Computed values

We ran DFT-r2SCAN on UZr3N4 (P2/c) and found that its plasma frequency is 2.70 eV, its √⟨v_F²⟩ is 2.62 ×10⁵ m/s, its λ × ρ$_0$ is 19.2 ×10⁻¹⁶ Ω m², its lowest Drude plasma frequency is 2.50 eV, its largest principal plasma frequency is 2.94 eV and its ρ$_{0λ}$ along the best axis is 16.5 ×10⁻¹⁶ Ω m². We ran DFT-r2SCAN on lanthanum ytterbium oxide (Pnma) and found that its shortest Yb–O bond length is 2.20 Å and its shortest La–O bond length is 2.38 Å. When CsRh(HF2)F4 (P-1) is calculated with DFT-r2SCAN, the shortest H–F bond length is 1.14 Å, the shortest Rh–F bond length is 1.89 Å and the shortest Cs–F bond length is 2.98 Å. When titanium mononitride is calculated with r²SCAN+rVV10, the TO phonon frequency at Γ is 531 cm⁻¹. When the (110) surface of Ta2Nb5 (I4/mmm) (6.9 Å film) is calculated with N12, the vacuum work function is 4.4 eV. When GaNb$_4$Se$_4$S$_4$ (F$\bar{4}$3m) is calculated with DFT-r2SCAN, the mean Bader charge on gallium atoms is 1.10 e, the mean Bader charge on niobium atoms is 1.58 e, the mean Bader charge on selenium atoms is -0.90 e and the mean Bader charge on sulfur atoms is -0.95 e. When TaPdAu4 (C2/m) is calculated with DFT-r2SCAN, the number of 5d electrons per tantalum atom in filled states is 4.0, the occupied Ta 5d band centre relative to E$_F$ is -3.10 eV, the number of 4d electrons per palladium atom in filled states is 9.4, the occupied Pd 4d band centre relative to E$_F$ is -2.68 eV, the number of 5d electrons per gold atom in filled states is 9.6 and the occupied Au 5d band centre relative to E$_F$ is -5.04 eV. When Th$_2$N$_2$Se (P$\bar{3}$m1) (-2% strain applied along the [1$\bar{1}$00] axis) is calculated with AK13, the direction-averaged optical dielectric constant is 7.159 and the orientationally averaged refractive index in the long-wavelength limit is 2.676. We ran DFT-r2SCAN on HfRhPtAl (I$\bar{4}$m2) and found that its N_5d(E$_F$) of Hf in states/(eV·Hf atom) is 0.16, its N_4d(E$_F$) of Rh in states/(eV·Rh atom) is 0.19, its N_5d(E$_F$) of Pt in states/(eV·Pt atom) is 0.10 and its N_3p(E$_F$) of Al in states/(eV·Al atom) is 0.13. When a film with its surfaces parallel to the (110) planes of RuNi$_2$Cu$_2$Al$_5$ (thickness ≈ 8 Å, indices referred to the ordered cell, Ti substituted for the outermost Al) is calculated with optB88-vdW, the mean density of states in a window of roughly ±0.2 eV centred on E$_F$ is 0.661 states/eV per atom. We ran DFT-r2SCAN on YMgPd$_5$Si$_2$ (P4/mmm) and found that its principal component of the electric field gradient at the yttrium site is -0.63 ×10²¹ V/m², its asymmetry parameter of the electric field gradient at Y is 0.00, its principal component of the electric field gradient at the magnesium site is -0.92 ×10²¹ V/m², its asymmetry parameter of the electric field gradient at Mg is 0.00, its magnitude of e²qQ/h at the Mg site is 4.41 MHz and its highest zero-field quadrupole resonance frequency of the Mg nuclei is 1.32 MHz. When C$_{13}$H$_{14}$F$_3$NO$_3$ (P2$_1$) is calculated with r²SCAN+rVV10, the mean Bader charge on carbon atoms is 0.41 e, the mean Bader charge on hydrogen atoms is 0.12 e, the mean Bader charge on oxygen atoms is -1.23 e, the mean Bader charge on nitrogen atoms is -1.30 e and the mean Bader charge on fluorine atoms is -0.68 e. When K4SI2 (I4/mmm) is calculated with r²SCAN+rVV10, the shortest K–S bond length is 2.93 Å and the shortest K–I bond length is 3.45 Å. When CaRuF$_6$ (R$\bar{3}$) is calculated with DFT-r2SCAN, the highest phonon frequency ω$_{max}$ is 676 cm⁻¹, the maximum ω$_{LO}$(Γ) is 676 cm⁻¹, the arithmetic mean of the phonon frequencies is 277 cm⁻¹, the Debye temperature from the mean phonon frequency is 531 K, the max. phononic bandgap width is 110 cm⁻¹ and the vibrational zero-point energy is 51.4 meV/atom. When CoCr3P6Te2O24 (P1) is calculated with r²SCAN+U, the density-of-states mass of conduction electrons is 14 m0, the N$_c$ at 300 K is 1.3e+21 cm⁻³, the separation between the lowest conduction band and the next one of the same spin is 0.65 eV, the E$_{CBM}$(opposite spin) − E$_{CBM}$ is 0.36 eV, the hole effective mass is 31 m0 and the hole density-of-states effective mass is 10 m0. When SrCu$_{10}$O$_6$ (C2) is calculated with r²SCAN+U, the net magnetic moment μ is 0.0 Bohr magnetons per atom. We ran DFT-r2SCAN on the (311) surface of Ti2GeO6 (Pbcn) and found that its surface energy σ is 1.1 J/m^2. We ran DFT-r2SCAN on a dilute Te dopant in anti-CdI2-type dititanium monoxide (remark: it replaces Ti) and found that its solution energy referenced to the solute chemical potential at saturation is 3.16 eV and its volume change is 10.3 Å³ per solute atom. When a (0 1 0)-oriented surface of Ta$_2$Ni$_2$GeSi (Pmc2$_1$) (21.2 Å thick film) is calculated with DFT-HSE06, the mean density of states in a window of roughly ±0.2 eV centred on E$_F$ is 0.440 states/eV per atom. We ran r²SCAN+SOC on Rb$_3$SF (P4/mbm) and found that its split-off energy Δ$_{so}$ is 0.067 eV, its valence-band spin-splitting energy is 0.00 meV, its valence-band spin-splitting strength α$_v$ is 0.00 eV Å, its energy separation of the spin-split conduction bands is 0.00 meV and its coefficient α of the linear-in-k spin splitting in the conduction band is 0.00 eV Å. We ran DFT-r2SCAN on CrNi$_7$ (P$\bar{6}$m2) and found that its NN Ni–Ni separation is 2.42 Å and its shortest Cr–Ni bond length is 2.49 Å. We ran r²SCAN+rVV10 shifted to the HSE06 gap on CrSeCl (P3m1) and found that its refractive index in the long-wavelength limit is 2.48, its ε$_{inf}$ is 6.15, its refractive index at 589 nm is 2.68, its optical anisotropy Δn in the long-wavelength limit is 0.292, its refractive-index anisotropy at 589 nm is 0.368 and its photon energy hν at the 1 per micron onset of direct absorption is 2.96 eV. When CsAuPo (Pmma) is calculated with r²SCAN shifted to the HSE06 gap+SOC, the calculated absorption onset energy minus bandgap is 0.07 eV, the photon energy hν at the 10 per micron onset of direct absorption is 1.96 eV, the α at 589 nm (direct transitions only) is 16 per μm and the η$_{max}$ of an ideal 0.5 μm thick solar cell (direct transitions only) is 30.6 %. We ran GAM on a substitutional Mn impurity at the Nb site (Mn$_{Nb}$) (site 1 of 2) in Nb$_3$Ni$_5$Sb$_5$ (C2) (sublattice concentration 1/6) (remark: doubtful: the moment doesn't fit the electron count, so bands are partly filled on this k-mesh) and found that its cell spin magnetic moment is 3.265 μ_B and its maximum spin magnetic moment on a single atom is 3.964 μ_B.